{"formula": "Zr2Ti2In", "sg": "#139", "xc": "DFT-r2SCAN", "bulk modulus [GPa]": 102}
{"formula": "Z-phase NbCrN", "case": "+3% shear strain between [100] and [001]", "xc": "DFT-PBEsol", "remark": "without LO-TO splitting", "highest zone-center phonon [cm⁻¹]": 584}
{"formula": "Co2MnO6", "sg": "#2", "xc": "r²SCAN+U+rVV10", "energy above hull [meV/atom]": 164, "density [g/cm³]": 4.92}
{"formula": "TaNb3Ru4", "sg": "P4/mmm", "xc": "DFT-r2SCAN", "absorption of a small sphere in water (400 to 700 nm) [μm²/μm³]": 8.0, "absorption of a small sphere in water (700 to 1350 nm) [μm²/μm³]": 4.3}